[r2SCAN + spin-orbit coupling] Ba2Ca2Sb2O (I4/mmm) (remark: The undoped crystal's own electrons and holes change the coefficient by 10 μV/K or more up to 10¹⁸ per cm³ at 600 K and up to 10¹⁹ at 900 K, and the second set's often at heavier doping and lower temperature too. Those values hang on the gap, and on giving electrons and holes the same relaxation time. r2SCAN usually makes a gap too narrow. HSE06 gives these bands a gap of 0.72 eV): intrinsic S at T = 300 K (DOS scattering model) = -261 uV/K, intrinsic S at T = 600 K (DOS scattering model) = -171 uV/K, intrinsic S at T = 900 K (DOS scattering model) = -136 uV/K
[r2SCAN + spin-orbit coupling] Ag2MgGeS4 (Pmn21): intrinsic S at T = 900 K (DOS scattering model) = -840 uV/K
[HSE06 + spin-orbit coupling] Ag2InGaTe2Se2 (C2): intrinsic S at T = 600 K (DOS scattering model) = -836 uV/K, intrinsic S at T = 900 K (DOS scattering model) = -554 uV/K
[r2SCAN + spin-orbit coupling] 2H-tungsten disulfide (remark: The undoped crystal's own electrons and holes change the coefficient by 10 μV/K or more up to 10¹⁸ per cm³ at 900 K, and the second set's often at heavier doping and lower temperature too. Those values hang on the gap, and on giving electrons and holes the same relaxation time. r2SCAN usually makes a gap too narrow. HSE06 gives these bands a gap of 1.51 eV): intrinsic S at T = 600 K (DOS scattering model) = 668 uV/K, intrinsic S at T = 900 K (DOS scattering model) = 486 uV/K
[r2SCAN + spin-orbit coupling] MgCuP (Pnma) (remark: The undoped crystal's own electrons and holes change the coefficient by 10 μV/K or more up to 10¹⁸ per cm³ at 300 K, up to 10¹⁹ at 600 K and up to 10²⁰ at 900 K, and the second set's often at heavier doping and lower temperature too. Those values, of which some even have their sign reversed, hang on the gap, and on giving electrons and holes the same relaxation time. r2SCAN usually makes a gap too narrow. HSE06 gives these bands a gap of 0.50 eV): intrinsic S at T = 300 K (DOS scattering model) = -180 uV/K, intrinsic S at T = 600 K (DOS scattering model) = -117 uV/K, intrinsic S at T = 900 K (DOS scattering model) = -102 uV/K
[r2SCAN + spin-orbit coupling] Li4SrP2 (R-3m): intrinsic S at T = 900 K (DOS scattering model) = -148 uV/K
[r2SCAN + spin-orbit coupling] La2N2Se (C2/c) (remark: The undoped crystal's own electrons and holes change the coefficient by 10 μV/K or more up to 10¹⁹ per cm³ at 900 K, and the second set's often at heavier doping and lower temperature too. Those values hang on the gap, and on giving electrons and holes the same relaxation time. r2SCAN usually makes a gap too narrow. HSE06 gives these bands a gap of 1.28 eV): intrinsic S at T = 600 K (DOS scattering model) = -530 uV/K, intrinsic S at T = 900 K (DOS scattering model) = -202 uV/K
[r2SCAN + spin-orbit coupling] Sr5As2P6 (C2/m) (remark: The undoped crystal's own electrons and holes change the coefficient by 10 μV/K or more up to 10¹⁸ per cm³ at 900 K, and the second set's often at heavier doping and lower temperature too. Those values hang on the gap, and on giving electrons and holes the same relaxation time. r2SCAN usually makes a gap too narrow. HSE06 gives these bands a gap of 1.70 eV): intrinsic S at T = 900 K (DOS scattering model) = -431 uV/K
[r2SCAN + spin-orbit coupling] tungsten trioxide (P63/mcm): intrinsic S at T = 900 K (DOS scattering model) = -803 uV/K
[r2SCAN + spin-orbit coupling] platinum diselenide (R-3m) (remark: The undoped crystal's own electrons and holes change the coefficient by 10 μV/K or more up to 10¹⁹ per cm³ at 300 K, up to 10²⁰ at 600 K and up to 10²⁰ at 900 K, and the second set's often at heavier doping and lower temperature too. Those values, of which some even have their sign reversed, hang on the gap, and on giving electrons and holes the same relaxation time. r2SCAN usually makes a gap too narrow. HSE06 gives these bands a gap of 0.46 eV): intrinsic S at T = 300 K (DOS scattering model) = -94 uV/K, intrinsic S at T = 600 K (DOS scattering model) = -22 uV/K
[r2SCAN + spin-orbit coupling] AgCd2GaSe4 (Pm) (remark: The undoped crystal's own electrons and holes change the coefficient by 10 μV/K or more up to 10²⁰ per cm³ at 300 K, up to 10²⁰ at 600 K and up to 10²⁰ at 900 K, and the second set's often at heavier doping and lower temperature too. Those values, of which some even have their sign reversed, hang on the gap, and on giving electrons and holes the same relaxation time. r2SCAN usually makes a gap too narrow. HSE06 gives these bands a gap of 0.02 eV): intrinsic S at T = 300 K (DOS scattering model) = -124 uV/K, intrinsic S at T = 600 K (DOS scattering model) = -110 uV/K, intrinsic S at T = 900 K (DOS scattering model) = -86 uV/K
[r2SCAN + spin-orbit coupling] TlErS2 (R-3m): intrinsic S at T = 900 K (DOS scattering model) = 822 uV/K
[HSE06 + spin-orbit coupling] Cu2SiSe3 (Cc): intrinsic S at T = 900 K (DOS scattering model) = -744 uV/K
[r2SCAN + spin-orbit coupling] BaCaMgP2 (Cmc21) (remark: The undoped crystal's own electrons and holes change the coefficient by 10 μV/K or more up to 10¹⁸ per cm³ at 900 K, and the second set's often at heavier doping and lower temperature too. Those values hang on the gap, and on giving electrons and holes the same relaxation time. r2SCAN usually makes a gap too narrow. HSE06 gives these bands a gap of 1.38 eV): intrinsic S at T = 600 K (DOS scattering model) = -520 uV/K, intrinsic S at T = 900 K (DOS scattering model) = -395 uV/K
[r2SCAN + spin-orbit coupling] dicopper antimonide (P4/nmm) (remark: The undoped crystal's own electrons and holes change the coefficient by 10 μV/K or more up to 10²¹ per cm³ at 300 K, up to 10²¹ at 600 K and up to 10²¹ at 900 K, and the second set's often at heavier doping and lower temperature too. Those values hang on the overlap, and on giving electrons and holes the same relaxation time. r2SCAN can close a real gap): intrinsic S at T = 300 K (DOS scattering model) = 4 uV/K, intrinsic S at T = 600 K (DOS scattering model) = 4 uV/K, intrinsic S at T = 900 K (DOS scattering model) = 5 uV/K
[HSE06 + spin-orbit coupling] SbSiTe3 (R-3): intrinsic S at T = 600 K (DOS scattering model) = -540 uV/K, intrinsic S at T = 900 K (DOS scattering model) = -342 uV/K